Calculated properties

We ran r²SCAN on Cr$_4$GaAgS$_8$ in F$\bar{4}$3m and found that its silver electric field gradient (V$_{zz}$) is 0.25 ×10²¹ V/m², its Ag quadrupolar asymmetry parameter η$_Q$ is 0.00, its gallium electric field gradient (V$_{zz}$) is 0.23 ×10²¹ V/m², its Ga quadrupolar asymmetry parameter η$_Q$ is 0.00, its absolute value of eQV_zz/h at the gallium nucleus is 0.943 MHz and its highest NQR transition frequency for Ga is 0.472 MHz.
When VTaO$_4$ in P2$_1$/c is calculated with r2SCAN+U, the bulk/shear modulus ratio is 2.09, the longitudinal sound velocity v$_L$ is 7.11 km s⁻¹, the transverse elastic wave velocity v$_t$ is 3.84 km s⁻¹, the average sound velocity is 4.29 km s⁻¹, the Debye temperature θ$_D$ is 571 K and the κ$_{min}$ is 1.7 W/(m·K).
We ran GW (G0W0 from PBEsol) on AlInIr$_2$Ti$_2$Mg$_2$ in P$\bar{4}$m2 and found that its calculated bandgap is 1.05 eV.
When Cd$_4$HgO$_5$ in C2/m is calculated with r2SCAN+SOC (remark: The undoped crystal's own electrons and holes change the coefficient by 10 μV/K or more up to 10²¹ per cm³ at 300 K, up to 10²¹ at 600 K and up to 10²¹ at 900 K, and the second set's often at heavier doping and lower temperature too. Those values hang on the overlap, and on giving electrons and holes the same relaxation time. r2SCAN can close a real gap), the intrinsic thermopower at room temperature with a scattering rate proportional to the density of states is -80 μV/K, the intrinsic thermopower at 600 K with a scattering rate proportional to the density of states is -39 μV/K and the intrinsic thermopower at 900 K with a scattering rate proportional to the density of states is -31 μV/K.
We ran r²SCAN on GaZnCaSr in F$\bar{4}$3m (remark: doubtful) and found that its average Fermi velocity is 6.325 10⁵ m/s.
When Be$_2$TeSe in P$\bar{4}$m2 (calculated at 600 K) is calculated with r²SCAN, the 50% quantile of the κ$_L$-weighted phonon frequency distribution for a 100 nm grain size is 101 cm⁻¹ and the 90% quantile of the κ$_L$-weighted phonon frequency distribution for a 100 nm grain size is 158 cm⁻¹.
We ran r2SCAN+rVV10 on BaSe$_3$ (barium triselenide) in P$\bar{4}$2$_1$m and found that its phonon contribution to the Helmholtz free energy (T = 50 K) is 21 meV per atom, its phonon contribution to the Helmholtz free energy (T = 100 K) is 14 meV per atom, its phonon contribution to the Helmholtz free energy (T = 200 K) is -14 meV per atom, its phonon contribution to the Helmholtz free energy (T = 298 K) is -53 meV per atom, its phonon contribution to the Helmholtz free energy (T = 600 K) is -218 meV per atom and its phonon contribution to the Helmholtz free energy (T = 1000 K) is -495 meV per atom.
We ran HSE06+SOC on YPtSb (yttrium platinum antimonide) in F$\bar{4}$3m and found that its intrinsic σ/τ at room temperature is 1.3e-05 ×10¹⁸ per Ω m s, its intrinsic σ/τ at 600 K is 0.018 ×10¹⁸ per Ω m s and its intrinsic σ/τ at 900 K is 0.26 ×10¹⁸ per Ω m s.
We ran HSE06+SOC on AuAgS in P2$_1$/m and found that its n$_i$(600 K) is 1.4e+16 per cm³ and its n$_i$(900 K) is 3.1e+17 per cm³.
When the Mg vacancy in rock salt magnesium oxide (in the growth environment that most promotes this defect) is calculated with r2SCAN with HSE06 band edges (remark: further charges may be stable), the formation energy with the Fermi level at midgap is 0.56 eV.
When holes in HgF2 in Fm-3m is calculated with r2SCAN+SOC (remark: The undoped crystal's own electrons and holes change the coefficient by 10 μV/K or more up to 10¹⁸ per cm³ at 900 K, and the second set's often at heavier doping and lower temperature too. Those values hang on the gap, and on giving electrons and holes the same relaxation time. r2SCAN usually makes a gap too narrow. HSE06 gives these bands a gap of 2.48 eV), the max. power factor/τ (T = 300 K) is 10 ×10¹⁰ W/(m K² s), the max. power factor/τ (T = 600 K) is 29 ×10¹⁰ W/(m K² s) and the max. power factor/τ (T = 900 K) is 34 ×10¹⁰ W/(m K² s).
When Sc$_3$P$_2$Se in P6$_3$/mmc is calculated with r²SCAN, the calculated bandgap is 0.00 eV.